- monoclinic Na2NiV2O4F6·2H2O (space group P2_1/c): r2SCAN+U minimum O–H interatomic distance 0.97 Å, minimum V–O interatomic distance 1.62 Å, minimum V–F interatomic distance 1.86 Å, minimum Ni–O interatomic distance 2.00 Å, minimum Na–F interatomic distance 2.24 Å